DFT results

formula; space group; case; functional; remark; result
bixbyite In2O3; No. 206; (Hf_In + Vac_In) complex; HSE06; "Hf_In–v_In(+2) can rearrange into a lower defect; the host may rearrange around Hf_In–v_In(+2); shallow levels aren't counted"; most positive stable charge state 2 e
ZrSiO4; No. 141; (F_O + N_O) complex; HSE06; "F_O–N_O(+5) may not be converged; the host may rearrange around F_O–N_O(+5); shallow levels aren't counted"; most positive stable charge state 5 e
low quartz (SiO2); -; (Al_Si + B_Si) complex; HSE06; "the host may rearrange around Al_Si–B_Si(+1); shallow levels aren't counted"; most positive stable charge state 1 e
β-Ga2O3; C2/m; vacancy of Ga next to a vacancy of O; HSE06; "a lower state of v_Ga–v_O(+2) may be missing; v_Ga–v_O can rearrange into a lower defect; shallow levels aren't counted"; most positive stable charge state 2 e
HfO2; Pca21; F on O's site; HSE06; shallow levels aren't counted; "most positive stable charge state 1 e; most negative thermodynamically stable charge state -1 e"
β-Si3N4; No. 176; (O_N + H_i) complex; HSE06; shallow levels aren't counted; most positive stable charge state 2 e
baddeleyite (ZrO2); -; (Hf_Zr + Mg_Zr) complex; HSE06; "the host may rearrange around Hf_Zr–Mg_Zr(+1); shallow levels aren't counted"; most positive stable charge state 1 e
zinc-blende Si0.5Ge0.5; -; (P_Si + F_i) complex, compositionally ordered alloy; HSE06; "P_Si–F_i(+2) can rearrange into a lower defect; shallow levels aren't counted"; most positive stable charge state 2 e
4H-SiC; -; (Vac_Si + H_i) complex; HSE06; "v_Si–H_i can rearrange into a lower defect; shallow levels aren't counted"; "most positive stable charge state 0 e; most negative thermodynamically stable charge state -3 e"
wurtzite ZnO; No. 186; (S_O + Vac_Zn) complex; HSE06; "S_O–v_Zn(+4) can rearrange into a lower defect; S_O–v_Zn(+4) may not be converged; S_O–v_Zn can rearrange into a lower defect; shallow levels aren't counted"; most positive stable charge state 4 e
2H-WSe2; -; Vac_Se defect; HSE06; shallow levels aren't counted; "most positive stable charge state 0 e; most negative thermodynamically stable charge state -1 e"
CuAu-type In0.5Ga0.5As; -; (Si_In + Vac_As) complex, compositionally ordered alloy; HSE06; shallow levels aren't counted; most positive stable charge state 2 e
zinc-blende GaAs; No. 216; (Sn_Ga + H_i) complex; HSE06; shallow levels aren't counted; "most positive stable charge state 2 e; most negative thermodynamically stable charge state 0 e"
Si-I; -; (Sn_Si + Zn_Si) complex; HSE06; shallow levels aren't counted; "most positive stable charge state 0 e; most negative thermodynamically stable charge state -2 e"